WTeS/PdSe$_2$ bilayer by r2SCAN+rVV10 with HSE06 band edges (remark: this method failed a lab check: barrier for holes) -> valence-band edge of the bottom layer above that of the top layer 0.0528 eV
PbI$_2$/SiH bilayer by r2SCAN+rVV10 with HSE06 band edges (remark: this method failed a lab check: barrier for holes) -> valence-band edge of the bottom layer above that of the top layer 1.227 eV
CaI$_2$/Bi$_2$Te$_2$S bilayer by r2SCAN+rVV10 with HSE06 band edges (remark: this method failed a lab check: barrier for holes) -> valence-band edge of the bottom layer above that of the top layer 1.45 eV
TeO2 on TiNBr by r2SCAN+rVV10 with HSE06 band edges (remark: this method failed a lab check: barrier for holes) -> valence-band edge of the bottom layer above that of the top layer -0.331 eV